According to r2SCAN + spin-orbit coupling, holes in the valence band of monoclinic VSbO5 (C2/c) has a maximum power factor per unit relaxation time (PF/τ) at 300 K of 12 ×10¹⁰ W/(m K² s), a maximum power factor per unit relaxation time (PF/τ) at 600 K of 16 ×10¹⁰ W/(m K² s) and a maximum power factor per unit relaxation time (PF/τ) at 900 K of 16 ×10¹⁰ W/(m K² s).

According to r2SCAN + spin-orbit coupling, holes in the valence band of monoclinic NaGaCr2O8 (C2/m) has a maximum power factor per unit relaxation time (PF/τ) at 300 K of 16 ×10¹⁰ W/(m K² s), a maximum power factor per unit relaxation time (PF/τ) at 600 K of 27 ×10¹⁰ W/(m K² s) and a maximum power factor per unit relaxation time (PF/τ) at 900 K of 33 ×10¹⁰ W/(m K² s).

According to r2SCAN + spin-orbit coupling, electrons in Ca5Ga2Sb6 (Pbam) (remark: The undoped crystal's own electrons and holes change the coefficient by 10 μV/K or more up to 10¹⁹ per cm³ at 300 K, up to 10²⁰ at 600 K and up to 10²⁰ at 900 K, and the second set's often at heavier doping and lower temperature too. Those values hang on the gap, and on giving electrons and holes the same relaxation time. r2SCAN usually makes a gap too narrow. HSE06 gives these bands a gap of 0.30 eV) has a maximum power factor divided by relaxation time at 900 K with a Seebeck coefficient magnitude of at least 100 μV/K of 13 ×10¹⁰ W/(m K² s).

According to r2SCAN + spin-orbit coupling, n-type carriers in orthorhombic ZrSe3 (Cmcm) (remark: The undoped crystal's own electrons and holes change the coefficient by 10 μV/K or more up to 10¹⁸ per cm³ at 600 K and up to 10¹⁹ at 900 K, and the second set's often at heavier doping and lower temperature too. Those values hang on the gap, and on giving electrons and holes the same relaxation time. r2SCAN usually makes a gap too narrow) has a maximum power factor divided by relaxation time at 600 K with a Seebeck coefficient magnitude of at least 100 μV/K of 53 ×10¹⁰ W/(m K² s).

At the r2SCAN + spin-orbit coupling level, holes in the valence band of orthorhombic PdPS (Pbcn) (remark: The undoped crystal's own electrons and holes change the coefficient by 10 μV/K or more up to 10¹⁹ per cm³ at 900 K, and the second set's often at heavier doping and lower temperature too. Those values, of which some even have their sign reversed, hang on the gap, and on giving electrons and holes the same relaxation time. r2SCAN usually makes a gap too narrow. HSE06 gives these bands a gap of 1.80 eV) shows a maximum power factor per unit relaxation time (PF/τ) at 300 K of 22 ×10¹⁰ W/(m K² s) and a maximum power factor per unit relaxation time (PF/τ) at 600 K of 33 ×10¹⁰ W/(m K² s).

According to HSE06 + spin-orbit coupling, n-type carriers in trigonal BaCu2GeS4 (P3121) has a maximum power factor per unit relaxation time (PF/τ) at 300 K of 7.9 ×10¹⁰ W/(m K² s), a maximum power factor per unit relaxation time (PF/τ) at 600 K of 18 ×10¹⁰ W/(m K² s) and a maximum power factor per unit relaxation time (PF/τ) at 900 K of 25 ×10¹⁰ W/(m K² s).

At the HSE06 + spin-orbit coupling level, holes in the valence band of cubic Pt3Ga7 (Im-3m) shows a maximum power factor per unit relaxation time (PF/τ) at 300 K of 0.0055 ×10¹⁰ W/(m K² s).

At the HSE06 level, n-type carriers in monoclinic Ba2NdBiO6 (C2/m) shows a maximum power factor divided by relaxation time at 300 K with a Seebeck coefficient magnitude of at least 100 μV/K of 3.1 ×10¹⁰ W/(m K² s) and a maximum power factor divided by relaxation time at 600 K with a Seebeck coefficient magnitude of at least 100 μV/K of 20 ×10¹⁰ W/(m K² s).

According to HSE06 + spin-orbit coupling, holes in the valence band of hexagonal KMgP3O9 (P-6c2) has a maximum power factor per unit relaxation time (PF/τ) at 300 K of 12 ×10¹⁰ W/(m K² s), a maximum power factor per unit relaxation time (PF/τ) at 600 K of 20 ×10¹⁰ W/(m K² s) and a maximum power factor per unit relaxation time (PF/τ) at 900 K of 23 ×10¹⁰ W/(m K² s).

According to r2SCAN + spin-orbit coupling, n-type carriers in orthorhombic MgB7 (Imma) has a maximum power factor per unit relaxation time (PF/τ) at 300 K of 18 ×10¹⁰ W/(m K² s), a maximum power factor per unit relaxation time (PF/τ) at 600 K of 35 ×10¹⁰ W/(m K² s) and a maximum power factor per unit relaxation time (PF/τ) at 900 K of 49 ×10¹⁰ W/(m K² s).

At the HSE06 + spin-orbit coupling level, holes in the valence band of tetragonal ordered Cd0.5Zn0.5SiAs2 (I-4) shows a maximum power factor divided by relaxation time at 300 K with a Seebeck coefficient magnitude of at least 100 μV/K of 8.7 ×10¹⁰ W/(m K² s) and a maximum power factor divided by relaxation time at 600 K with a Seebeck coefficient magnitude of at least 100 μV/K of 35 ×10¹⁰ W/(m K² s).

At the r2SCAN + spin-orbit coupling level, n-type carriers in monoclinic BaIn2As2 (P2/m) (remark: The undoped crystal's own electrons and holes change the coefficient by 10 μV/K or more up to 10¹⁸ per cm³ at 900 K, and the second set's often at heavier doping and lower temperature too. Those values hang on the gap, and on giving electrons and holes the same relaxation time. r2SCAN usually makes a gap too narrow. HSE06 gives these bands a gap of 0.67 eV) shows a maximum power factor per unit relaxation time (PF/τ) at 300 K of 3.7 ×10¹⁰ W/(m K² s), a maximum power factor per unit relaxation time (PF/τ) at 600 K of 15 ×10¹⁰ W/(m K² s) and a maximum power factor per unit relaxation time (PF/τ) at 900 K of 31 ×10¹⁰ W/(m K² s).

According to HSE06 + spin-orbit coupling, holes in the valence band of monoclinic Ca3Ga2P4 (C2/c) has a maximum power factor per unit relaxation time (PF/τ) at 300 K of 2.6 ×10¹⁰ W/(m K² s), a maximum power factor per unit relaxation time (PF/τ) at 600 K of 7.1 ×10¹⁰ W/(m K² s) and a maximum power factor per unit relaxation time (PF/τ) at 900 K of 14 ×10¹⁰ W/(m K² s).

At the HSE06 + spin-orbit coupling level, n-type carriers in monoclinic AgGaP2S6 (C2) shows a maximum power factor divided by relaxation time at 300 K with a Seebeck coefficient magnitude of at least 100 μV/K of 2.4 ×10¹⁰ W/(m K² s) and a maximum power factor divided by relaxation time at 600 K with a Seebeck coefficient magnitude of at least 100 μV/K of 6.7 ×10¹⁰ W/(m K² s).

According to HSE06 + spin-orbit coupling, electrons in InGa7O12 (P-1) has a maximum power factor per unit relaxation time (PF/τ) at 300 K of 2.1 ×10¹⁰ W/(m K² s), a maximum power factor per unit relaxation time (PF/τ) at 600 K of 5.9 ×10¹⁰ W/(m K² s) and a maximum power factor per unit relaxation time (PF/τ) at 900 K of 11 ×10¹⁰ W/(m K² s).

At the r2SCAN + spin-orbit coupling level, holes in the valence band of monoclinic Tl2CO3 (C2/m) shows a maximum power factor per unit relaxation time (PF/τ) at 300 K of 18 ×10¹⁰ W/(m K² s), a maximum power factor per unit relaxation time (PF/τ) at 600 K of 33 ×10¹⁰ W/(m K² s) and a maximum power factor per unit relaxation time (PF/τ) at 900 K of 42 ×10¹⁰ W/(m K² s).